Computed values

Calculations on α-ThSi2-type LaGe2 with r2SCAN meta-GGA yield an ε1 at 633 nm of -3.4 and an ε″(633 nm) of 18.
Calculations on ZrZnAl4 (Cmmm) with r2SCAN meta-GGA yield an ε1 at 633 nm of -0.72 and an ε″(633 nm) of 42.